Computed values

* VSn2TaTe7Se in Pm: PBEsol+DMFT Sommerfeld coefficient γ 15.97 mJ/(mol K²)
* tetragonal CaLa15Y4 in P4/mmm, tetragonal: r2SCAN meta-GGA cohesion energy 3.89 eV per atom, DOS at the Fermi level 0.72 per eV per atom, unenhanced Sommerfeld coefficient γ 34.0 mJ/(mol K²), theoretical density 5.38 g/cm^3
* orthorhombic ThRuH3 in Cmcm, orthorhombic: r2SCAN meta-GGA energy above the hull (EAH) 0.0 meV/atom, cohesion energy 4.38 eV per atom, DOS at the Fermi level 0.14 per eV per atom, unenhanced Sommerfeld coefficient γ 1.65 mJ/(mol K²), theoretical density 10.03 g/cm^3, formation enthalpy with spin-orbit coupling -0.534 eV per atom
* melt-quenched amorphous Se-Ge-Te (27 at.% Ge and 17 at.% Te, balance Se): r2SCAN+rVV10 (remark: a learned potential made the glass) S_vib at room temperature 5.04 k_B per atom, zero-point energy (ZPE) 26.6 meV/atom